Calculated properties

Q: What does DFT (PBE) give for SbAsO4 [P21/m]?
A: The unit cell volume (Z = 2) is 201.1 Å³ and the volume per atom is 16.76 Å³.

Q: What does r2SCAN meta-GGA give for Li2ScPaSe4 [P2/m]?
A: The cell volume V (Z = 1) is 177.1 Å³.

Q: What does r2SCAN meta-GGA give for Zr2HfGeO8 [Cmm2]?
A: The cell volume is 284.8 Å³ and the number of atoms in the cell is 24.

Q: What does r2SCAN meta-GGA give for IrRhBaGe2 [I-4m2]?
A: The volume of the conventional unit cell is 213.9 Å³, the number of atoms in the cell is 10 and the volume per atom is 21.39 Å³.

Task: estimate the r2SCAN meta-GGA result for Mn2TcB [Cmcm].
Answer: volume of the conventional unit cell (Z = 4) 176.5 Å³

Task: estimate the DFT (PBEsol) result for AuInTe2 [I-42d].
Answer: cell volume V (16 atoms) 521.9 Å³

Q: What does r²SCAN+rVV10 give for GdOBr [P4/nmm]?
A: The conventional cell volume (6 atoms) is 122.0 Å³ and the volume per atom is 20.34 Å³.

Q: What does HSE06 hybrid DFT give for VCdCu2S2Se2 [Fmm2]?
A: The cell volume is 688.9 Å³ and the number of formula units Z is 4.